Computed values

Formula, Symmetry, Case, Functional, Remark, Result, observed
monoclinic Ga₅AlAs₂Sb₄, C2, with the lattice vectors of Ga₅AlP₂Sb₄, DFT-HSE06, -, computed band gap E_g 1.24 eV, -
alpha-Si3N4, P31c, "(11-20) surface, ending in half a plane of N over Si", DFT-r2SCAN, -, avg. surface energy γ_s 2.67 J m-2; E_SS − E_V (filled surface states) 1.51 eV; lowest empty surface level below the bottom of the conduction band 2.68 eV; mean tensile surface stress averaged over in-plane directions 1.2 N/m, Si3N4 (phase not stated): mean surface energy = 1.8 J/m² (clean powder surface)
orthorhombic Zr₃AlS, Cmcm, "neutral interstitial Al (Alᵢ), 30-atom simulation cell", DFT-PBEsol, -, density of states N(E) averaged over approximately E_F ± 0.4 eV 0.656 states/eV per atom, -
orthorhombic Pt₅In₃, Cmmm, -, DFT-r2SCAN, -, Im ε_inter at ħω = 0.5 eV 25; Im ε_inter at ħω = 0.75 eV 26; Im ε_inter at ħω = 1 eV 33; Im ε_inter at ħω = 1.25 eV 31; Im ε_inter at ħω = 1.5 eV 27; Im ε_inter at ħω = 2 eV 26, -
Ti3TaNb, C2/m, -, DFT-r2SCAN, -, G 35.3 GPa; Young's modulus 97.2 GPa; Poisson's ratio 0.38; density ρ 7.87 g/cc; bulk modulus 129 GPa; universal anisotropy factor A_U 0.74, -
cubic Y₂O₃, Ia-3, n-type conduction, HSE06 + SOC, -, thermopower S with 1e+18 carriers/cm³ at 600 K -502 μV/K; thermopower S with 1e+19 carriers/cm³ at 600 K -306 μV/K; thermopower S with 1e+20 carriers/cm³ at 600 K -131 μV/K; thermopower S with 1e+21 carriers/cm³ at 600 K -28 μV/K, -
monoclinic TlHfH₂Cl₈, C2/m, -, r2SCAN+rVV10, -, Im ε_inter at ħω = 0.5 eV 0.00; Im ε_inter at ħω = 0.75 eV 0.00; Im ε_inter at ħω = 1 eV 0.01; Im ε_inter at ħω = 1.25 eV 0.07; Im ε_inter at ħω = 1.5 eV 0.20; Im ε_inter at ħω = 2 eV 0.42, -
NaTaF6, Fm-3m, "+3% biaxial strain in the (111) plane, other dimensions held", HSE06+BSE, -, binding energy E_b of the lowest-energy direct exciton 4.720 eV; lowest optically allowed excitonic transition energy 5.168 eV; n at 589 nm including e–h interaction 1.434, -
Ti3ZrS3Se5, Cm, at 2 GPa, rev-vdW-DF2, "doubtful: the average over energy may be far from the value at the Fermi level itself, and can even change the other way", density of states N(E) averaged over approximately E_F ± 0.4 eV 0.317 states/eV per atom, -
amorphous La₀.₄₄Ta₀.₂₅Si₀.₂₁Hf₀.₁O₁.₉, -, -, r2SCAN+rVV10, a learned potential made the glass; this method failed its lab check; its conductivities tend to be low, k_AF (T = 600 K) 0.708 W/(m K), -
orthorhombic YFeSi, Pnma, -, DFT-r2SCAN, -, V/N 18.0 Å³/atom, -
tetragonal RhSnRuO₆, P4₂nm, -, DFT-r2SCAN, -, N(E_F) including spin-orbit coupling 0.25 per eV per atom, -